Computed values

ordered Al0.125In0.125Ga0.75Sb0.75As0.25 (Imm2, no. 44) by PET-OMat-S+D3(BJ) (machine-learned potential) → cell volume V 901.7 Å³, number of atoms in the cell 32
Ba2MgN2 (I4/mmm, no. 139) by r²SCAN → cell volume V (10 atoms) 237.7 Å³, volume per atom 23.77 Å³
Ba2FeAuN (P4/mmm, no. 123) by SevenNet-0 (machine-learned potential) → cell volume V 125.4 Å³, number of formula units Z 1
KRuP (P4/nmm) by r2SCAN+rVV10 → cell volume V (6 atoms) 162.6 Å³
Mg2HgZnS4 (P3m1, no. 156) by r²SCAN → cell volume V 181.3 Å³, number of formula units Z 1, volume per atom 22.67 Å³
GaV2O4 (I41/amd, no. 141) by r2SCAN+U → cell volume V 294.0 Å³, number of formula units Z 4
lithium cuprate (Immm, no. 71) by PBE → cell volume V (10 atoms) 102.7 Å³
ZrCoGe2 (P4/nmm) by SCAN → cell volume V 126.0 Å³, number of formula units Z 2
In3AlSb2As2 (P2221, no. 17) by r2SCAN+rVV10 → cell volume V 475.5 Å³, number of formula units Z 2
Mn2FePdCo2 (P4mm, no. 99) by r²SCAN → cell volume V 76.37 Å³, number of atoms in the cell 6
ThGeSe (I4/mmm) by PET-MAD-S 1.6 (machine-learned potential) → cell volume V (Z = 4) 291.2 Å³
V6O13 (C2/m) by PBE+U → cell volume V 449.2 Å³, number of atoms in the cell 38